formula  symmetry  method  conventional cell volume (Z = 4) [Å³]
SnC  No. 186  r²SCAN  128.7